CsNa2Cu3P2 (space group R-3m)
functional: r2SCAN
unit cell volume (hexagonal axes): 545.0 Å³
number of formula units Z: 3

Pd2Au7Sn3 (space group P3m1)
functional: PET-OMat-S (machine-learned potential)
unit cell volume: 227.3 Å³
number of atoms in the cell: 12